Simulation summary

When the neutral v_Sm defect in rhombohedral NaSmTe2 (space group R-3m, rhombohedral) (samarium-rich environment) is calculated with r2SCAN+rVV10, the formation energy of the unrelaxed defect is 7.70 eV. When the neutral v_Mg defect in orthorhombic magnesium selenite (space group Pnma, orthorhombic) (magnesium-rich environment) is calculated with r²SCAN, the formation energy of the unrelaxed defect is 9.79 eV and the change in total magnetic moment is 2 μB. We ran r²SCAN on the neutral v_Rh defect in tetragonal NiRhP (space group P4/nmm, tetragonal) (rhodium-rich environment) and found that its formation energy of the unrelaxed defect is 1.59 eV and its change in total magnetic moment is 0.0 μB. We ran r2SCAN+rVV10 on a neutral Zr vacancy in ZrSe5 (space group Cmcm) (Zr-rich) (remark: Another defect let the crystal relax to a form that is 6 meV per atom lower, so the crystal is unstable at 0 K, and these numbers are for the undistorted form) and found that its formation energy of the unrelaxed defect is 8.13 eV. We ran r²SCAN on the neutral v_Si defect in sinoite (disilicon dinitride oxide) (silicon-rich environment) and found that its formation energy of the unrelaxed defect is 13.81 eV. When the neutral v_O defect in orthorhombic magnesium selenate (space group Cmcm, orthorhombic) (8f site at (0, 0.24, 0.04), O-rich conditions) is calculated with r²SCAN, the formation energy of the unrelaxed defect is 1.56 eV and the change in total magnetic moment is 0.0 μB. We ran r2SCAN+U on the neutral Va_V defect in Magnéli phase V7O13 (2i site at (0.22, 0.78, 0.55), V-rich conditions) and found that its formation energy of the unrelaxed defect is 8.50 eV and its change in total magnetic moment is -5 μB. We ran r²SCAN on the neutral v_Al defect in hexagonal cesium tetrafluoroaluminate (space group P-62m, hexagonal) (aluminum-rich environment) and found that its formation energy of the unrelaxed defect is 18.82 eV and its change in total magnetic moment is 1 μB. When the neutral v_Zr defect in orthorhombic zirconium diphosphide (space group Pnma, orthorhombic) (zirconium-rich environment) is calculated with r²SCAN, the formation energy of the unrelaxed defect is 5.54 eV and the change in total magnetic moment is 0.0 μB. When a neutral Bi vacancy in Bi2Se2S (space group R-3m) (Bi-rich) is calculated with r2SCAN+rVV10 (remark: ends as Se on Bi's site beside a vacancy of Se), the formation energy of the unrelaxed defect is 3.59 eV. When the neutral v_B defect in tetragonal LaB2C2 (space group P4/mbm, tetragonal) (boron-rich environment) is calculated with r²SCAN, the formation energy of the unrelaxed defect is 4.76 eV. We ran r2SCAN+rVV10 on the neutral v_Mo defect in orthorhombic Y2MoTe3O12 (space group Pnma, orthorhombic) (molybdenum-rich environment) and found that its formation energy of the unrelaxed defect is 17.44 eV and its change in total magnetic moment is 2 μB. We ran r²SCAN on the neutral v_Pd defect in orthorhombic La6Ni2Pd (space group Immm, orthorhombic) (2d site (0.5, 0, 0.5), under Pd-rich conditions) and found that its formation energy of the unrelaxed defect is 2.18 eV and its change in total magnetic moment is 0.0 μB. When the neutral v_Y defect in D019 yttrium trialuminide (yttrium-rich environment) is calculated with r²SCAN, the formation energy of the unrelaxed defect is 3.89 eV. We ran r²SCAN on a neutral Ru vacancy in RuAl6 (space group Cmcm) (Ru-rich) and found that its formation energy of the unrelaxed defect is 4.22 eV and its change in total magnetic moment is 0.0 μB. When a neutral S vacancy in Cu3AsS4 (space group Pmn21) (site 2a at 0 0.16 0.37, S-rich) is calculated with r²SCAN, the formation energy of the unrelaxed defect is 1.86 eV and the change in total magnetic moment is 0.0 μB. When the neutral v_Ni defect in tetragonal ScNiC2 (space group P4/nmm, tetragonal) (nickel-rich environment) is calculated with r²SCAN, the formation energy of the unrelaxed defect is 1.28 eV and the change in total magnetic moment is 0.0 μB. When the neutral v_Se defect in hexagonal ordered W0.5Mo0.5Se2 (space group P-6m2, hexagonal) (2g site at (0, 0, 0.37), under Se-rich conditions) is calculated with r2SCAN+rVV10, the formation energy of the unrelaxed defect is 3.26 eV and the change in total magnetic moment is 0.0 μB. We ran r²SCAN on the neutral v_S defect in monoclinic BaB2S4 (space group Cc, monoclinic) (4a site (0.48, 0.14, 0.4), S-rich conditions) and found that its formation energy of the unrelaxed defect is 4.37 eV and its change in total magnetic moment is 0.0 μB.